- Ba2GeAs2 [P21/c], electrons as charge carriers: r2SCAN + spin-orbit coupling (remark: The undoped crystal's own electrons and holes change the coefficient by 10 μV/K or more up to 10¹⁸ per cm³ at 600 K and up to 10¹⁹ at 900 K, and the second set's often at heavier doping and lower temperature too. Those values hang on the gap, and on giving electrons and holes the same relaxation time. r2SCAN usually makes a gap too narrow. HSE06 gives these bands a gap of 0.91 eV) thermoelectric power at 300 K and a carrier density of 1e+18 cm⁻³ -558 uV/K, thermoelectric power at 300 K and a carrier density of 1e+19 cm⁻³ -361 uV/K, thermoelectric power at 300 K and a carrier density of 1e+20 cm⁻³ -170 uV/K, thermoelectric power at 300 K and a carrier density of 1e+21 cm⁻³ -31 uV/K
- Mg4P6N12Se [I-43m], electrons: HSE06 + spin-orbit coupling thermoelectric power at 300 K and a carrier density of 1e+18 cm⁻³ -399 uV/K, thermoelectric power at 300 K and a carrier density of 1e+19 cm⁻³ -208 uV/K, thermoelectric power at 300 K and a carrier density of 1e+20 cm⁻³ -67 uV/K
- CaBi4S7 [Cm], electrons as charge carriers: r2SCAN + spin-orbit coupling (remark: The undoped crystal's own electrons and holes change the coefficient by 10 μV/K or more up to 10¹⁸ per cm³ at 900 K, and the second set's often at heavier doping and lower temperature too. Those values hang on the gap, and on giving electrons and holes the same relaxation time. r2SCAN usually makes a gap too narrow. HSE06 gives these bands a gap of 1.00 eV) thermoelectric power at 300 K and a carrier density of 1e+18 cm⁻³ -398 uV/K, thermoelectric power at 300 K and a carrier density of 1e+19 cm⁻³ -208 uV/K, thermoelectric power at 300 K and a carrier density of 1e+20 cm⁻³ -58 uV/K
- Ga2TaSbO8 [Cmmm], electrons as charge carriers: r2SCAN + spin-orbit coupling thermoelectric power at 300 K and a carrier density of 1e+18 cm⁻³ -480 uV/K, thermoelectric power at 300 K and a carrier density of 1e+19 cm⁻³ -286 uV/K, thermoelectric power at 300 K and a carrier density of 1e+20 cm⁻³ -129 uV/K, thermoelectric power at 300 K and a carrier density of 1e+21 cm⁻³ -46 uV/K
- vanadium dioxide fluoride [Pnma], hole carriers: HSE06 + spin-orbit coupling thermoelectric power at 300 K and a carrier density of 1e+18 cm⁻³ 710 uV/K, thermoelectric power at 300 K and a carrier density of 1e+19 cm⁻³ 512 uV/K, thermoelectric power at 300 K and a carrier density of 1e+20 cm⁻³ 314 uV/K, thermoelectric power at 300 K and a carrier density of 1e+21 cm⁻³ 123 uV/K
- SnICl [Pnma], hole carriers: HSE06 + spin-orbit coupling thermoelectric power at 300 K and a carrier density of 1e+18 cm⁻³ 665 uV/K, thermoelectric power at 300 K and a carrier density of 1e+19 cm⁻³ 467 uV/K, thermoelectric power at 300 K and a carrier density of 1e+20 cm⁻³ 271 uV/K, thermoelectric power at 300 K and a carrier density of 1e+21 cm⁻³ 97 uV/K
- CuAl3As2Se2 [P-4m2], holes: r2SCAN + spin-orbit coupling (remark: The undoped crystal's own electrons and holes change the coefficient by 10 μV/K or more up to 10¹⁸ per cm³ at 900 K, and the second set's often at heavier doping and lower temperature too. Those values hang on the gap, and on giving electrons and holes the same relaxation time. r2SCAN usually makes a gap too narrow. HSE06 gives these bands a gap of 1.97 eV) thermoelectric power at 300 K and a carrier density of 1e+18 cm⁻³ 600 uV/K, thermoelectric power at 300 K and a carrier density of 1e+19 cm⁻³ 404 uV/K, thermoelectric power at 300 K and a carrier density of 1e+20 cm⁻³ 221 uV/K, thermoelectric power at 300 K and a carrier density of 1e+21 cm⁻³ 91 uV/K
- La2MgPtO6 [R-3], electrons as charge carriers: HSE06 + spin-orbit coupling thermoelectric power at 300 K and a carrier density of 1e+18 cm⁻³ -644 uV/K, thermoelectric power at 300 K and a carrier density of 1e+19 cm⁻³ -446 uV/K, thermoelectric power at 300 K and a carrier density of 1e+20 cm⁻³ -253 uV/K, thermoelectric power at 300 K and a carrier density of 1e+21 cm⁻³ -92 uV/K
- TlTmSe2 [R-3m], hole carriers: HSE06 thermoelectric power at 300 K and a carrier density of 1e+18 cm⁻³ 334 uV/K, thermoelectric power at 300 K and a carrier density of 1e+19 cm⁻³ 153 uV/K, thermoelectric power at 300 K and a carrier density of 1e+20 cm⁻³ 43 uV/K
- lanthanum ditelluride [P4/nmm], hole carriers: r2SCAN + spin-orbit coupling (remark: The undoped crystal's own electrons and holes change the coefficient by 10 μV/K or more up to 10²⁰ per cm³ at 300 K, up to 10²¹ at 600 K and up to 10²¹ at 900 K, and the second set's often at heavier doping and lower temperature too. Those values hang on the overlap, and on giving electrons and holes the same relaxation time. r2SCAN can close a real gap) thermoelectric power at 300 K and a carrier density of 1e+18 cm⁻³ 1 uV/K, thermoelectric power at 300 K and a carrier density of 1e+19 cm⁻³ 1 uV/K, thermoelectric power at 300 K and a carrier density of 1e+21 cm⁻³ 0 uV/K
- PZT 75/25 [P1], hole carriers: HSE06 + spin-orbit coupling thermoelectric power at 300 K and a carrier density of 1e+18 cm⁻³ 541 uV/K, thermoelectric power at 300 K and a carrier density of 1e+19 cm⁻³ 348 uV/K, thermoelectric power at 300 K and a carrier density of 1e+20 cm⁻³ 179 uV/K, thermoelectric power at 300 K and a carrier density of 1e+21 cm⁻³ 52 uV/K
- zavaritskite (bismuthyl fluoride), electrons as charge carriers: HSE06 + spin-orbit coupling thermoelectric power at 300 K and a carrier density of 1e+18 cm⁻³ -438 uV/K, thermoelectric power at 300 K and a carrier density of 1e+19 cm⁻³ -244 uV/K, thermoelectric power at 300 K and a carrier density of 1e+20 cm⁻³ -86 uV/K, thermoelectric power at 300 K and a carrier density of 1e+21 cm⁻³ -20 uV/K